tetragonal TaTiPd₂Cu₂Al₂ (space group P4̄m2, no. 115) was studied in PET-MAD-S 1.6 (machine-learned potential), where its conventional cell volume equals 115.8 Å³ and its number of formula units Z equals 1.

tetragonal Ga₇N₂P₅ (space group I4̄m2, no. 119) was studied in DFT-PBEsol, where its conventional cell volume equals 483.4 Å³ and its number of atoms in the cell equals 28.